ScHfTi2N4 [P2/m] | PET-OMat-S (machine-learned potential) | unit-cell volume (Z = 1): 84.60 Å³